Simulation summary

Within r2SCAN+U, V₄O₇F₅ (space group P1, no. 1) is found to have a S_vib(50 K) of 16 J/(mol K), a S_vib(100 K) of 67 J/(mol K), a S_vib(200 K) of 192 J/(mol K), a S_vib(298 K) of 301 J/(mol K), a S_vib(600 K) of 534 J/(mol K) and a S_vib(1000 K) of 726 J/(mol K).